Simulation summary

Compound & Symmetry & System & Method & Result \\
\hline
TiPtGa & P63/mmc & - & r2SCAN & maximum phonon frequency 271 cm⁻¹; DOS-weighted average phonon frequency ω$_{av}$ 158 cm⁻¹; Debye characteristic temperature from the first moment of the phonon spectrum 303 K; largest phonon band gap 0 cm⁻¹; vibrational energy at 0 K 29.4 meV per atom; isochoric specific heat capacity (298 K) 0.226 kJ/(kg K) \\
3C-SiC & F-43m & Al on Si's site next to P on Si's site & HSE06 & net spin magnetic moment m$_{s}$ at defect charge 0 0 μB \\